{"compound": "IrBr3", "space_group": "#148", "method": "r2SCAN+rVV10", "net magnetic moment [μB per atom]": 0.00}
{"compound": "BeLu2O4", "space_group": "#70", "method": "r²SCAN", "net magnetic moment [μB per atom]": 0.00}
{"compound": "FeTaP", "space_group": "#62", "method": "r²SCAN", "net magnetic moment [μB per atom]": 0.00}
{"compound": "AgPO3", "space_group": "#80", "method": "GGA-PBE", "net magnetic moment [μB per atom]": 0.00}